Computed values

Zn4Te2SSe [P1] / PBEsol / volume of the conventional unit cell: 578.5 Å³ / number of formula units Z: 3 / volume per atom: 24.10 Å³
sulvanite-type Cu3VSe4 / PBEsol+U / volume of the conventional unit cell: 171.8 Å³ / number of formula units Z: 1 / volume per atom: 21.47 Å³
K4InTaCl12 [R-3m] / PET-MAD-S 1.6 (machine-learned potential) / volume of the conventional unit cell (hexagonal axes, Z = 3): 1559 Å³ / volume per atom: 28.88 Å³
ordered Ga0.75Al0.25N [P63mc] / HSE06 / volume of the conventional unit cell: 177.9 Å³ / number of atoms in the cell: 16 / volume per atom: 11.12 Å³